Computed values

1. Ca3AlTi2Si3O14F in P-1: r²SCAN V_zz(F) 8.96 ×10²¹ V/m², η of the EFG at F 0.58
2. CsPbRhCl6 in P312: r²SCAN+rVV10 V_zz(Rh) 1.14 ×10²¹ V/m², η of the EFG at Rh 0.00, V_zz(Cl) 17.2 ×10²¹ V/m², η of the EFG at Cl 0.47, Cl quadrupolar coupling magnitude 33.9 MHz, highest NQR transition frequency for Cl 17.6 MHz
3. C16H15N3OS in P-1: r²SCAN+rVV10 V_zz(O) 17.9 ×10²¹ V/m², η of the EFG at O 0.79, O quadrupolar coupling magnitude 11.1 MHz, highest NQR transition frequency for O 3.04 MHz, V_zz(S) 22.2 ×10²¹ V/m², η of the EFG at S 0.40
4. Ag2Au4Sn3 in C2/m: r²SCAN V_zz(Ag) 4.97 ×10²¹ V/m², η of the EFG at Ag 0.02
5. CrSi2-type HfSn2: r²SCAN V_zz(Hf) -1.68 ×10²¹ V/m², η of the EFG at Hf 0.23, Hf quadrupolar coupling magnitude 137 MHz, highest NQR transition frequency for Hf 29.2 MHz, V_zz(Sn) -12.4 ×10²¹ V/m², η of the EFG at Sn 0.64
6. Ca2ZrIr3 in P6_3/mmc: r²SCAN V_zz(Ca) 1.71 ×10²¹ V/m², η of the EFG at Ca 0.00, Ca quadrupolar coupling magnitude 1.69 MHz, highest NQR transition frequency for Ca 0.362 MHz, V_zz(Zr) -15.0 ×10²¹ V/m², η of the EFG at Zr 0.00
7. LiMgTl in P6_3/mmc: r²SCAN V_zz(Li) 0.03 ×10²¹ V/m², V_zz(Mg) -0.40 ×10²¹ V/m², η of the EFG at Mg 0.00, Mg quadrupolar coupling magnitude 1.92 MHz, highest NQR transition frequency for Mg 0.577 MHz, V_zz(Tl) 19.8 ×10²¹ V/m²
8. Tl2TbBiSe4 in P2/m: r²SCAN+rVV10 V_zz(Bi) 5.89 ×10²¹ V/m², η of the EFG at Bi 0.47, Bi quadrupolar coupling magnitude 60.1 MHz, highest NQR transition frequency for Bi 9.84 MHz
9. Y7CoI12 in R-3: r²SCAN+rVV10 V_zz(Co) -0.65 ×10²¹ V/m², η of the EFG at Co 0.00, Co quadrupolar coupling magnitude 6.63 MHz, highest NQR transition frequency for Co 1.42 MHz
10. HgCdTeSe in R3m: r²SCAN+rVV10 V_zz(Cd) 1.44 ×10²¹ V/m², η of the EFG at Cd 0.00, V_zz(Te) -1.92 ×10²¹ V/m², η of the EFG at Te 0.00, V_zz(Se) 1.46 ×10²¹ V/m², η of the EFG at Se 0.00
11. CaLa2YCo in P4/mmm: r²SCAN V_zz(Ca) -0.17 ×10²¹ V/m², η of the EFG at Ca 0.00, Ca quadrupolar coupling magnitude 0.164 MHz, highest NQR transition frequency for Ca 0.035 MHz, V_zz(La) -6.69 ×10²¹ V/m², η of the EFG at La 0.57
12. BaZnF6 in R-3m: r²SCAN V_zz(Ba) -1.82 ×10²¹ V/m², η of the EFG at Ba 0.00, Ba quadrupolar coupling magnitude 10.4 MHz, highest NQR transition frequency for Ba 5.20 MHz, V_zz(Zn) -0.47 ×10²¹ V/m², η of the EFG at Zn 0.00